DFT (PBEsol) predicts that Cs2SbF5 [No. 63] has an atomic volume of 21 Å³ per atom.
r2SCAN meta-GGA predicts that Sr2Pt4Ga3Si [P-4m2] (remark: elastically unstable) has an elastic constant C11 of 147 GPa, an elastic constant C12 of 65.6 GPa, an elastic constant C13 of 105 GPa, an elastic constant C33 of 143 GPa, an elastic constant C44 of 39.5 GPa and an elastic constant C66 of -13.2 GPa.